First-principles data

β-AlNaO₂, T = 300 K | r2SCAN meta-GGA | cutoff frequency for 50% of the phonon heat transport in 100 nm grains: 97 cm⁻¹ | cutoff frequency for 90% of the phonon heat transport in 100 nm grains: 282 cm⁻¹
PSiZn in Cm, T = 300 K | r²SCAN+rVV10 | cutoff frequency for 50% of the phonon heat transport in 100 nm grains: 124 cm⁻¹ | cutoff frequency for 90% of the phonon heat transport in 100 nm grains: 227 cm⁻¹